DFT results

crystal; space group; method; result
CsIO3; No. 31; PBEsol; "unit cell volume 196.6 Å³; number of formula units Z 2"
rutile-type NiF2; -; PBE; "conventional cell volume 68.98 Å³; number of formula units Z 2"
CdSiP2; I-42d; PBEsol; "unit-cell volume 335.2 Å³; number of formula units Z 4; volume per atom 20.95 Å³"
TaPd4Au3; I4/mmm; PBEsol; "conventional cell volume 251.3 Å³; number of formula units Z 2; volume per atom 15.71 Å³"
Sr2ScAlO5; No. 36; r2SCAN; "unit-cell volume 485.6 Å³; number of atoms in the cell 36"
Ca3AlGaAs4; No. 5; PBEsol; "unit cell volume 850.8 Å³; number of atoms in the cell 36"
ordered Hf0.5Ti0.5O2; No. 119; LDA; "volume of the unit cell 148.0 Å³; number of atoms in the cell 12; volume per atom 12.33 Å³"
alpha-WB; I41/amd; r2SCAN; "cell volume 165.4 Å³; number of formula units Z 8; volume per atom 10.34 Å³"
GaAl3Sb4; No. 215; PET-OMat-S (machine-learned potential); "unit cell volume 241.6 Å³; number of formula units Z 1; volume per atom 30.20 Å³"
ε-FeSi; P213; PBEsol; unit cell volume (8 atoms) 85.36 Å³
Pd4Mo; No. 166; r2SCAN; unit cell volume (hexagonal axes, 15 atoms) 225.4 Å³
InSb2Te; No. 123; LDA; "unit cell volume (4 atoms) 112.6 Å³; volume per atom 28.15 Å³"
Sn5S3Se2; C2/m; PET-OMAD-S (machine-learned potential); "conventional cell volume 493.2 Å³; number of formula units Z 2; volume per atom 24.66 Å³"
Y6Bi17CrO36; P1; r²SCANh; unit-cell volume (Z = 1) 1013 Å³
CaIn2SrCl6; No. 146; PBEsol; unit cell volume (hexagonal axes, 30 atoms) 927.0 Å³
Ge4RuP4; No. 1; PET-MAD-S 1.6 (machine-learned potential); volume of the unit cell (9 atoms) 164.7 Å³